Simulation summary

formula & space group & theory & result \\
\hline
Zr$_{2}$GeSb$_{3}$ & P-4m2, No. 115 & PET-MAD-S 1.6 (machine-learned potential) & unit cell volume 136.6 Å³; number of atoms in the cell 6 \\
C15b Laves phase CaMgNi$_{4}$ & - & LAK & unit cell volume (24 atoms) 351.7 Å³ \\